Crystal, Space group, Functional, Mean first-shell distance ⟨R⟩ for the I site [Å]
CH3I, "P21/c, #14", rVV10, 2.177
ClI, "P21/c, #14", r2SCAN+D3(BJ), 2.594